DFT results

Crystal & Space group & Method & Mean distance from W to its 14 nearest neighbours [Å] \\
\hline
TiMo$_{2}$W$_{3}$PtAl & P1, #1 & r2SCAN & 2.896 \\